Calculated properties

PET-MAD-S 1.6 (machine-learned potential) predicts that CaZn₂As₂ (space group #164) has a mean lattice thermal conductivity at 300 K of 4.387 W/(m K), a lattice thermal conductivity across the c axis at 300 K of 4.910 W/(m K), a lattice thermal conductivity along the c axis at 300 K of 3.341 W/(m K) and a mean lattice thermal conductivity at 300 K with a single isotope of each element of 4.435 W/(m K).
r2SCAN+U predicts that NiPtF6 (space group R-3) has a density of 6.38 g/cm³ and an energy above competing phases of -80 meV/atom. When NiPtF6 (R-3) is measured, the density is 6.35 g/cm³ (LiSbF6 type, powder).
PET-MAD-S 1.6+D3(BJ) (machine-learned potential) gives 2H-MoSSe (space group P63mc) (+1% biaxial strain in the (0001) plane) a volume of 19.4 Å³/atom.
PET-OMAD-S (machine-learned potential) predicts that Ti₃InN₄ (space group #221) has a shear modulus (Hill average) of 136.9 GPa, a Young's modulus (Hill average) of 347.2 GPa, a highest zone-centre vibration of the computed cell of 643.0 cm⁻¹, an energy of mixing from TiN and InN in the Fm-3m structure of 235.2 meV/atom, a Poisson's ratio (Hill average) of 0.268 and a longitudinal speed of sound in a polycrystal of 8.216 km/s.
GFN1-xTB (tight binding) predicts that SiC (space group P-6m2) (-1.5% biaxial strain in the (0001) plane) (remark: doubtful: it relaxed to a cell whose proportions differ from the given one's by over 8%) has a lowest optical phonon at the zone centre (negative if imaginary) of 11.38 cm⁻¹.
DFT (PBEsol) gives β-HgS (space group #216) (remark: doubtful) a mean linear thermal expansion coefficient at 300 K of 2.466 10⁻⁶/K. As measured, it has a linear thermal expansion coefficient of 7.7 10⁻⁶/K (zincblende, 300 K).
r2SCAN+U gives Ca₂MnO₃ (space group #15) a net magnetic moment of 0.00 μB/atom.
PBE+D3(BJ) predicts that a free-standing 2D crystal of In₂SeS (space group #160) (N = 4 layers) has a cleavage energy of 0.32 J/m2.